First-principles data

- Sr6Au2N3Cl [P-3m1]: DFT (r2SCAN) 5d-projected electron count per Au site in the occupied bands 9.9, mean energy of the filled gold 5d states measured from the valence band edge -3.48 eV, 2p-projected electron count per N site in the occupied bands 4.8, mean energy of the filled nitrogen 2p states measured from the valence band edge -0.30 eV, 3p-projected electron count per Cl site in the occupied bands 5.8, mean energy of the filled chlorine 3p states measured from the valence band edge -4.83 eV
- C-type gallium metaphosphate: DFT (r2SCAN) 4s-projected electron count per Ga site in the occupied bands 0.5, mean energy of the filled gallium 4s states measured from the valence band edge -7.55 eV, 4p-projected electron count per Ga site in the occupied bands 0.8, mean energy of the filled gallium 4p states measured from the valence band edge -5.33 eV, 3p-projected electron count per P site in the occupied bands 1.1, mean energy of the filled phosphorus 3p states measured from the valence band edge -5.83 eV
- Rb4PbP2Se8 [Ibam]: r2SCAN+rVV10 4p-projected electron count per Se site in the occupied bands 4.7, mean energy of the filled selenium 4p states measured from the valence band edge -1.76 eV
- Ti2Ni2Sn [P4/mbm]: DFT (r2SCAN) 5p-projected electron count per Sn site in the occupied bands 3.1, centroid of the occupied Sn 5p PDOS (EF = 0) -3.88 eV
- Y2Pd2Bi [P4/mbm]: DFT (r2SCAN) 6p-projected electron count per Bi site in the occupied bands 3.5, centroid of the occupied Bi 6p PDOS (EF = 0) -3.16 eV
- Ag3Mn4ZrO12 [Im-3]: r2SCAN+U 4d-projected electron count per Ag site in the occupied bands 9.5, centroid of the occupied Ag 4d PDOS (EF = 0) -3.62 eV, 3d-projected electron count per Mn site in the occupied bands 4.8, centroid of the occupied Mn 3d PDOS (EF = 0) -4.70 eV, 4d-projected electron count per Zr site in the occupied bands 1.7, centroid of the occupied Zr 4d PDOS (EF = 0) -4.06 eV
- Y2ScZrSb4 [P2/m]: r2SCAN+rVV10 4d-projected electron count per Y site in the occupied bands 2.1, 3d-projected electron count per Sc site in the occupied bands 1.8, centroid of the occupied Sc 3d PDOS (EF = 0) -2.50 eV, 4d-projected electron count per Zr site in the occupied bands 3.0, centroid of the occupied Zr 4d PDOS (EF = 0) -2.80 eV, 5s-projected electron count per Sb site in the occupied bands 1.5
- Ba6CmO8 [Fm-3m]: DFT (r2SCAN) 5p-projected electron count per Ba site in the occupied bands 5.9, mean energy of the filled barium 5p states measured from the valence band edge -11.76 eV, per-atom curium 6d orbital population (occupied states) 1.5, center of gravity of occupied Cm 6d states relative to the valence band edge Ev -2.60 eV, per-atom curium 5f orbital population (occupied states) 6.9, center of gravity of occupied Cm 5f states relative to the valence band edge Ev -1.85 eV
- MnGeO [Pmn21]: DFT (r2SCAN) 3d-projected electron count per Mn site in the occupied bands 5.3, centroid of the occupied Mn 3d PDOS (EF = 0) -3.14 eV, 4s-projected electron count per Ge site in the occupied bands 1.5, centroid of the occupied Ge 4s PDOS (EF = 0) -7.89 eV, 4p-projected electron count per Ge site in the occupied bands 2.4, centroid of the occupied Ge 4p PDOS (EF = 0) -3.48 eV
- La2RhGe6 [P-3m1]: DFT (r2SCAN) 5d-projected electron count per La site in the occupied bands 2.2, centroid of the occupied La 5d PDOS (EF = 0) -3.58 eV, 4f-projected electron count per La site in the occupied bands 0.3, centroid of the occupied La 4f PDOS (EF = 0) -1.61 eV, 4d-projected electron count per Rh site in the occupied bands 8.4, centroid of the occupied Rh 4d PDOS (EF = 0) -3.01 eV
- C4H10CuIN2 [C2/m]: r2SCAN+rVV10 2p-projected electron count per N site in the occupied bands 3.4, mean energy of the filled nitrogen 2p states measured from the valence band edge -6.37 eV, 1s-projected electron count per H site in the occupied bands 0.6, mean energy of the filled hydrogen 1s states measured from the valence band edge -6.66 eV, 3d-projected electron count per Cu site in the occupied bands 9.8, mean energy of the filled copper 3d states measured from the valence band edge -1.19 eV
- Co3(PO4)4 [P21/c]: r2SCAN+U 3d-projected electron count per Co site in the occupied bands 6.7, mean energy of the filled cobalt 3d states measured from the valence band edge -4.79 eV, 3p-projected electron count per P site in the occupied bands 1.0, mean energy of the filled phosphorus 3p states measured from the valence band edge -4.99 eV, 2p-projected electron count per O site in the occupied bands 5.0, mean energy of the filled oxygen 2p states measured from the valence band edge -2.98 eV
- barium pyrovanadate [P-1]: DFT (r2SCAN) 5p-projected electron count per Ba site in the occupied bands 5.9, mean energy of the filled barium 5p states measured from the valence band edge -9.94 eV, 3d-projected electron count per V site in the occupied bands 2.9, mean energy of the filled vanadium 3d states measured from the valence band edge -2.86 eV, 2p-projected electron count per O site in the occupied bands 4.9, mean energy of the filled oxygen 2p states measured from the valence band edge -1.77 eV
- BiS2 [C2/m]: r2SCAN+rVV10 6s-projected electron count per Bi site in the occupied bands 1.9, mean energy of the filled bismuth 6s states measured from the valence band edge -9.89 eV, 6p-projected electron count per Bi site in the occupied bands 2.2, 3p-projected electron count per S site in the occupied bands 4.5, mean energy of the filled sulfur 3p states measured from the valence band edge -2.43 eV
- Hf3Mn8Ga [P3m1]: DFT (r2SCAN) 5d-projected electron count per Hf site in the occupied bands 3.2, centroid of the occupied Hf 5d PDOS (EF = 0) -2.04 eV, 3d-projected electron count per Mn site in the occupied bands 5.7, centroid of the occupied Mn 3d PDOS (EF = 0) -2.72 eV, 4s-projected electron count per Ga site in the occupied bands 1.3, centroid of the occupied Ga 4s PDOS (EF = 0) -6.88 eV
- Cu3Ag [Pmma]: DFT (r2SCAN) 3d-projected electron count per Cu site in the occupied bands 9.8, centroid of the occupied Cu 3d PDOS (EF = 0) -2.83 eV, 4d-projected electron count per Ag site in the occupied bands 9.8, centroid of the occupied Ag 4d PDOS (EF = 0) -5.33 eV
- LiTlGa2Cl8 [R-3]: r2SCAN+rVV10 6s-projected electron count per Tl site in the occupied bands 2.0, mean energy of the filled thallium 6s states measured from the valence band edge -2.40 eV, 6p-projected electron count per Tl site in the occupied bands 0.6, 4s-projected electron count per Ga site in the occupied bands 0.9, mean energy of the filled gallium 4s states measured from the valence band edge -7.45 eV, 4p-projected electron count per Ga site in the occupied bands 1.5
- LuScS2Br2 [Pmm2]: r2SCAN+rVV10 5d-projected electron count per Lu site in the occupied bands 1.9, 4f-projected electron count per Lu site in the occupied bands 14, mean energy of the filled lutetium 4f states measured from the valence band edge -3.54 eV, 3d-projected electron count per Sc site in the occupied bands 1.6, 3p-projected electron count per S site in the occupied bands 4.8, mean energy of the filled sulfur 3p states measured from the valence band edge -1.88 eV
- La2AgO2 [I4/mmm]: DFT (r2SCAN) 4d-projected electron count per Ag site in the occupied bands 9.8, centroid of the occupied Ag 4d PDOS (EF = 0) -4.79 eV, 5d-projected electron count per La site in the occupied bands 1.4, centroid of the occupied La 5d PDOS (EF = 0) -4.26 eV, 4f-projected electron count per La site in the occupied bands 0.2, centroid of the occupied La 4f PDOS (EF = 0) -4.19 eV
- CdZn2(PO4)2 [P-1]: DFT (r2SCAN) 2p-projected electron count per O site in the occupied bands 5.2, mean energy of the filled oxygen 2p states measured from the valence band edge -3.13 eV
- Ca6Mg3Zn [P21/m]: DFT (r2SCAN) 3d-projected electron count per Zn site in the occupied bands 10, centroid of the occupied Zn 3d PDOS (EF = 0) -7.11 eV
- Sc2ZrPd5 [Pbam]: DFT (r2SCAN) 3d-projected electron count per Sc site in the occupied bands 1.7, centroid of the occupied Sc 3d PDOS (EF = 0) -2.63 eV, 4d-projected electron count per Zr site in the occupied bands 2.9, centroid of the occupied Zr 4d PDOS (EF = 0) -2.81 eV, 4d-projected electron count per Pd site in the occupied bands 9.3, centroid of the occupied Pd 4d PDOS (EF = 0) -3.52 eV
- NiSnP [P21/c]: DFT (r2SCAN) 3p-projected electron count per P site in the occupied bands 3.7, centroid of the occupied P 3p PDOS (EF = 0) -3.88 eV